Calculated properties

When DyFeB4 (space group Pbam, No. 55) is calculated with r2SCAN, the unit cell volume is 228.7 Å³, the number of formula units Z is 4 and the volume per atom is 9.530 Å³. We ran MACE-MPA-0+D3(BJ) (machine-learned potential) on AgH2OCl (space group Cmcm) and found that its unit cell volume is 551.8 Å³, its number of formula units Z is 8 and its volume per atom is 13.80 Å³. When V2ReCuAs2 (space group Imma, No. 74) is calculated with HSE06, the unit cell volume (24 atoms) is 342.2 Å³. We ran LDA on SbTe (space group Fm-3m, No. 225) and found that its unit cell volume is 241.5 Å³ and its number of formula units Z is 4.